Calculated properties

Within r2SCAN, AlNbTi2B8 (P6/mmm) is found to have a bulk modulus of 245 GPa.